Simulation summary

Crystal; Symmetry; Method; Result
monoclinic AgHfCl6; C2/m, no. 12; r²SCAN+rVV10; "energy above the convex hull 59 meV per atom; atomization energy per atom 3.73 eV per atom; ρ 3.79 g/cc; DFT+SOC formation energy -1.511 eV per atom"
tetragonal Rb4GeSe4; P42/nmc, no. 137; r²SCAN+rVV10; "energy above the convex hull 19 meV per atom; atomization energy per atom 3.19 eV per atom; ρ 3.78 g/cc"